HSE06 hybrid DFT predicts that Mg_Zr in m-ZrO₂ has a metastable (0/-1) acceptor level above the valence band of 1.71 eV, a metastable (0/-1) acceptor level below the conduction band of 3.50 eV, a metastable (-1/-2) double acceptor level above the valence band of 1.00 eV and a metastable (-1/-2) double acceptor level below the conduction band of 4.20 eV. PBE0 predicts that the C_O–Si_Hf center in baddeleyite-type HfO₂ has a metastable (+2/+1) double donor level above the valence band of 3.82 eV. PBE0 predicts that Va_Si in α-quartz SiO₂ in No. 154 (remark: the host may rearrange around v_Si(-2)) has a metastable (-1/-2) double acceptor level above the valence band of 4.59 eV. r2SCAN meta-GGA gives the Y_Zr–Y_Zr center in HfZrO₄ in No. 7 (an ordered alloy) a metastable (0/-1) acceptor level above the valence band of 0.22 eV and a metastable (-1/-2) double acceptor level above the valence band of 0.18 eV. HSE06 hybrid DFT predicts that the Zr_Ga–Oᵢ center in monoclinic Ga₂O₃ has a metastable (+1/0) donor level above the valence band of 2.63 eV, a metastable (+1/0) donor level below the conduction band of 1.55 eV, a metastable (0/-1) acceptor level above the valence band of 2.22 eV and a metastable (0/-1) acceptor level below the conduction band of 1.96 eV.